DFT results

compound; space group; case; method; remark; result
calcium cadmium bromide CaCdBr₂; R-3m; -; LDA; -; "mean clamped-ion dielectric constant 4.150; static refractive index n(0) averaged over directions 2.037; Δn (ne − no) -0.245; minimum optical phonon frequency ω_min at the Γ point (imaginary modes negative) 24.61 cm⁻¹"
ordered Hg₀.₂₅Mg₀.₇₅Te₀.₂₅Se₀.₇₅; Amm2; -; r2SCAN; doubtful; "mean clamped-ion dielectric constant 5.741; static refractive index n(0) averaged over directions 2.396"
magnesium gallium oxide MgGa₂O₄; P4₁22; Ga_Mg defect, growth conditions giving the lowest defect formation energy; r²SCAN with HSE06 band edges; further charges may be stable; formation energy ΔEf with the Fermi level at the center of the bandgap -1.34 eV
Mn-Cu compound MnCu₇; C2/m; -; r2SCAN; -; "ρ 8.77 g/cm3; energy above the lowest-energy combination of other phases 6 meV atom⁻¹; cohesive energy per atom 3.83 eV atom⁻¹; total DOS at the Fermi energy 0.32 per eV per atom"
rhodium bromide RhBr₃; C2/m; pressurized to 2 GPa; PBEsol+DMFT; -; "max. long-lived d moment (PM state) 0.047 Bohr magnetons; maximum instantaneous local moment of a d shell 1.131 Bohr magnetons"
Fm-3m Au(111) on R-3m Sb(0001); -; -; r²SCAN+rVV10; -; "work of separation W_sep 1.12 J m⁻²; d_min (film–substrate) 2.67 Å; Φ(Au) − Φ(Sb) 1.04 eV"
Tl5Mg3Br12; P-62m; -; r²SCAN+rVV10; -; "nearest-neighbour Mg–Br distance 2.67 Å; nearest-neighbour Tl–Br distance 3.20 Å"
chalcopyrite MgSiP₂; I-42d; CB electrons; HSE06+SOC; -; "thermoelectric power (TEP) at 600 K with doping of 1e+18 per cubic centimetre -448 μV K⁻¹; thermoelectric power (TEP) at 600 K with doping of 1e+19 per cubic centimetre -255 μV K⁻¹; thermoelectric power (TEP) at 600 K with doping of 1e+20 per cubic centimetre -101 μV K⁻¹"
strontium vanadium oxide Sr₄V₂O₉; P-3c1; -; r²SCAN shifted to the HSE06 gap; -; "lowest photon energy with direct absorption coefficient α_dir ≥ 1 μm⁻¹ 3.55 eV; calculated optical absorption onset relative to Eg 0.04 eV; lowest photon energy with direct absorption coefficient α_dir ≥ 10 μm⁻¹ 3.77 eV; coefficient of direct absorption for 589 nm light 0.00 per μm; ideal PCE at 0.5 μm absorber thickness (direct transitions only) 1.0 %"
C₆H₇N₃OS; P-1; -; r²SCAN+rVV10; -; "single-crystal elastic constant C24 6.2 GPa; single-crystal elastic constant C25 -0.9 GPa; single-crystal elastic constant C26 19.4 GPa; single-crystal elastic constant C34 5.6 GPa; single-crystal elastic constant C35 -5.4 GPa; single-crystal elastic constant C36 -0.6 GPa"
Y-Ni-Zn compound Y₂Ni₂Zn₃; C2/m; -; r2SCAN; -; density of states at the Fermi level 0.49 per eV per atom
Ti-Ir-Sn compound Ti₂Ir₃Sn₂; R3m; -; r2SCAN; -; "avg. Bader charge (Ti) 1.54 e; avg. Bader charge (Ir) -1.43 e; avg. Bader charge (Sn) 0.61 e"